Calculations on cubic In4As3P (No. 215) with r2SCAN+rVV10 yield a density of 5.41 g/cm³, an energy above competing phases of 3 meV/atom and a cohesive energy of 3.27 eV/atom.

With DFT-HSE06, we obtain for Co3PtN (Pm-3m) a lowest optical phonon at the zone centre (negative if imaginary) of 144.0 cm⁻¹.

Calculations on rhombohedral CoZn2F6 (No. 146) with r2SCAN+U yield an elastic constant (C11) of 107 GPa, an elastic constant (C12) of 51.1 GPa, an elastic constant (C13) of 49.3 GPa, an elastic constant (C33) of 98.7 GPa, an elastic constant (C44) of 30.2 GPa and an elastic constant (C14) of -4.6 GPa.

Calculations on orthorhombic Ti3GeO (No. 63) with DFT-r2SCAN yield a phonon energy below which half of the resistivity at 77 K lies of 19 meV.

With r2SCAN+rVV10 with dielectric-dependent hybrid r2SCAN band edges, we obtain for tetragonal AgInSe2(103)/tetragonal CuAlTe2(103), coincidence cell 2 (remark: not checked against measurements) a valence offset (film less substrate) of -0.57 eV and a conduction offset (film less substrate) of -1.76 eV.

With DFT-HSE06, we obtain for monoclinic TaCrMg2N4 (No. 10) a calculated least direct gap of 1.66 eV and a calculated band gap with spin-orbit coupling of 1.64 eV.

Calculations on monoclinic Mg2BaSi2 (No. 11) with DFT-r2SCAN yield an electrons per atom (filled shells, Ba 5p) of 6.0, a band centre from the Fermi level (filled shells, Ba 5p) of -13.53 eV, an electrons per atom (filled shells, Si 3p) of 4.0 and a band centre from the Fermi level (filled shells, Si 3p) of -2.08 eV.

With DFT-r2SCAN, we obtain for rhombohedral Y2NS (No. 160) a reflectance (450 nm) of 18 %, a reflectance (550 nm) of 31 %, a reflectance (633 nm) of 30 % and a reflectance (650 nm) of 30 %.